First-principles data

Ni3Pt (space group P4/mmm, #123) was studied in r2SCAN + spin-orbit coupling, where its m_orb(Pt) for M ∥ a equals 0.091 μ_B.
Co3PtSc2 (space group P63/mmc, #194) was studied in r2SCAN + spin-orbit coupling, where its orbital magnetic moment of cobalt with spins along c equals 0.065 μ_B, its orbital magnetic moment of platinum with spins along c equals 0.021 μ_B, its m_orb(Co) for M ∥ a equals 0.065 μ_B and its m_orb(Pt) for M ∥ a equals 0.018 μ_B.
Within r2SCAN + spin-orbit coupling, CrRh4CuGa2 (space group P4/mmm) is found to have a m_orb(Rh) for M ∥ a of 0.004 μ_B and an orbital magnetic moment of rhodium with spins along c of 0.003 μ_B.
Co2GaGe (space group P4/mmm, #123) was studied in r2SCAN + spin-orbit coupling, where its orbital magnetic moment of cobalt with spins along c equals 0.024 μ_B and its m_orb(Co) for M ∥ a equals 0.024 μ_B.
Within r2SCAN + spin-orbit coupling, CrNi2Pd (space group P4/mmm, #123) is found to have an orbital magnetic moment of nickel with spins along c of 0.027 μ_B, an orbital magnetic moment of palladium with spins along c of 0.008 μ_B, a m_orb(Ni) for M ∥ a of 0.023 μ_B and a m_orb(Pd) for M ∥ a of 0.007 μ_B.